DFT results

Mn2Rh [I4/mmm], double counting: fixed, bands: r2scan, kelvin: 600, wavelength: 5000 by r2SCAN+DMFT at 600 K with a fixed double counting, paramagnetic, from the conductivity under 0.5 eV → plasma energy from the DMFT conductivity integrated up to 0.5 eV 4.07 eV
Mn3Co4Ge6 [Cmm2] by r2SCAN+DMFT at 600 K with a fixed double counting, paramagnetic, from the conductivity under 0.5 eV → plasma energy from the DMFT conductivity integrated up to 0.5 eV 3.74 eV